crystal  symmetry  theory  remark  result
Mg3In2S6  C2/m, no. 12  r2SCAN  -  total spin moment 0.00 μB per formula unit
Sr2H3I  P-3m1  r2SCAN  -  total magnetic moment per formula unit 0.00 μB
MoCo2Ni  I-4m2, no. 119  r2SCAN  another spin order may be lower  magnetic moment 2.56 μB per formula unit
TaVS2Se2  R3m, no. 160  rev-vdW-DF2+SOC  another spin order may be lower  magnetic moment 0.77 μB per formula unit